Computed values

ordered Ga0.75Al0.25N in Pm; r2SCAN; electron effective mass along a direction 10° from [100]: 0.22 m₀; effective electron mass in the b direction: 0.23 m₀; me* at 10° from the ab-plane normal: 0.24 m₀